{"formula": "LaCuGeN", "sg": "P4/nmm", "xc": "r²SCAN", "λ_dip (reflectance) [nm]": 500, "dip reflectivity R_dip [%]": 25}
{"formula": "Ca3Ni2Si4", "sg": "C2/m", "xc": "r²SCAN", "λ_dip (reflectance) [nm]": 420, "dip reflectivity R_dip [%]": 32}